Computed values

Os8Hf7Sc (space group P4/mmm, #123) by Ziman's formula (on r2SCAN's electron-phonon coupling, with PBEsol's spin-orbit correction) -> d ln ρ_e-ph/dT at T = 300 K (r2SCAN, SOC-corrected where applicable) 0.359 % per K